DFT results

| crystal | space group | case | method | result |
|---|---|---|---|---|
| 1L antimonene/PtTe$_{2}$ | - | - | r²SCAN+rVV10 | W$_{ad}$ (unrelaxed) 0.334 J m-2; monolayer–substrate separation 3.04 Å; contact work function 4.43 eV; vacuum level shift on adding the 2D layer -0.0941 eV |
| PtPd$_{2}$Cu$_{9}$ | P4/mmm, #123 | under uniaxial strain of -2% in the [100] direction | EAM (force field) | strain energy E$_{s}$ 0.692 meV atom⁻¹; σ$_{uniaxial}$ (tensile > 0) -0.900 GPa |
| ordered In$_{2}$Se$_{2.5}$S$_{0.5}$ | Cm, #8 | uniaxial strain ∥ [010]: +2.4%, transverse dimensions constant | r²SCAN+D3(BJ) | strain energy E$_{s}$ 4.400 meV atom⁻¹; σ$_{uniaxial}$ (tensile > 0) 2.223 GPa |
| Pb(111) on Y2Si2O7(110) (thortveitite structure) | - | - | r²SCAN+rVV10 with HSE06 band edges | n-type barrier height 2.51 eV |
| InAl$_{5}$P$_{2}$As$_{4}$ | P3m1, #156 | at p = 1.5 GPa | PBEsol | cell volume per atom 22.5 Å³/atom |
| N$_{2}$S$_{3}$O$_{5}$ | P2$_{1}$/c, #14 | - | r²SCAN+rVV10 | heat of formation -0.60 eV atom⁻¹ |
| rock-salt barium selenide | - | La at the Ba position (La$_{\mathrm{Ba}}$), at the chemical potential limit most favorable to the defect | r²SCAN+rVV10 with HSE06 band edges | formation energy (E$_{F}$ = E$_{g}$/2) -1.00 eV |
| BaSnBi$_{2}$ | Cmcm, #63 | - | MACE-MPA-0 (machine-learned potential) | Hill-averaged shear modulus G$_{H}$ 6.81 GPa; Young's modulus (Voigt–Reuss–Hill average) 19.08 GPa; ν$_{VRH}$ 0.402; longitudinal acoustic velocity (polycrystalline average) 2.310 km s⁻¹; shear sound speed (polycrystalline) 0.936 km s⁻¹; Debye temperature (elastic) 95.53 K |